First-principles data

At the DFT (r2SCAN) level, As substituting for S (As$_\text{S}$) in Cu$_{2}$B$_{2}$SSe$_{3}$ (C2) (1 in 4) shows a substitution energy of 1.44 eV.
According to DFT-PBEsol, Cd substituting for Sc (Cd$_\text{Sc}$) in SrSc$_{2}$O$_{4}$ (Fd$\bar{3}$m) (1 in 8) has a substitution energy of 7.87 eV.